{"formula": "Sc3As2", "sg": "Pnma", "case": "(101) surface, ending in Sc over Sc and ScAs2", "xc": "r²SCAN", "surface energy σ [J/m2]": 1.25}
{"formula": "KLi2LaCl6", "sg": "R3", "xc": "r2SCAN+rVV10", "size of the La NMR quadrupolar coupling CQ [MHz]": 36.8, "highest La NQR frequency [MHz]": 7.88}